{"formula": "Ag3CuIn", "sg": "Pnma", "xc": "DFT (r2SCAN)", "conventional cell volume (20 atoms) [Å³]": 340.5}
{"formula": "CaCo2Si2", "sg": "I4/mmm", "xc": "DFT (LDA)", "unit-cell volume [Å³]": 141.9, "number of formula units Z": 2, "volume per atom [Å³]": 14.19}
{"formula": "Ta3Ti3N4", "sg": "P4mm", "xc": "DFT-PBEsol", "unit-cell volume (10 atoms) [Å³]": 115.7}
{"formula": "K2NaAgF6", "sg": "Fm-3m", "xc": "MS1", "volume of the conventional unit cell [Å³]": 629.4, "number of atoms in the cell": 40}
{"formula": "β-RbCuC2", "xc": "DFT (LDA)", "unit cell volume (4 atoms) [Å³]": 92.75}
{"formula": "Ce3Pt4Ge2Si2", "sg": "Immm", "xc": "DFT-PBEsol", "conventional cell volume (22 atoms) [Å³]": 419.1, "volume per atom [Å³]": 19.05}
{"formula": "MgScPdIn", "sg": "F-43m", "xc": "DFT (r2SCAN)", "cell volume [Å³]": 306.1, "number of atoms in the cell": 16}
{"formula": "CaY2O2", "sg": "I4/mmm", "xc": "r2SCAN+rVV10", "unit cell volume (10 atoms) [Å³]": 260.5}
{"formula": "TaNb3Be4B4", "sg": "P4_2cm", "xc": "DFT (r2SCAN)", "cell volume [Å³]": 240.2, "number of atoms in the cell": 24}
{"formula": "Ti2Ag5", "sg": "I4/mmm", "xc": "MACE-MPA-0 (machine-learned potential)", "cell volume [Å³]": 248.9, "number of atoms in the cell": 14}
{"formula": "La2RhSi2", "sg": "C2/m", "xc": "DFT (r2SCAN)", "unit cell volume [Å³]": 459.2, "number of formula units Z": 4}
{"formula": "Li4YSc3Te8", "sg": "C2/m", "xc": "DFT-PBEsol", "cell volume [Å³]": 811.4, "number of formula units Z": 2}
{"formula": "RhPt5", "sg": "C2/m", "xc": "SevenNet-0 (machine-learned potential)", "cell volume (12 atoms) [Å³]": 185.5, "volume per atom [Å³]": 15.46}
{"formula": "Li4SeS", "sg": "P4/mmm", "xc": "DFT-PBEsol", "unit cell volume [Å³]": 97.63, "number of atoms in the cell": 6}
{"formula": "InGaCuO4", "sg": "R3m", "xc": "DFT-PBEsol", "volume of the unit cell (hexagonal axes, 21 atoms) [Å³]": 243.2}
{"formula": "NaBr2Cl", "sg": "Pnma", "xc": "r2SCAN+rVV10", "unit cell volume (16 atoms) [Å³]": 453.4}